Computed values

Ga6N5P (space group No. 157) by MACE-MPA-0 (machine-learned potential) => unit-cell volume 155.7 Å³, number of formula units Z 1